- Bi2S3 [R-3m]: HSE assured electron density-of-states effective mass (HSE06) 0.30 m0, minimum vertical separation between the two lowest conduction bands near the CBM (HSE06, up to 5 eV) 1.43 eV, HSE06 electron effective mass averaged in the layer plane 0.17 m0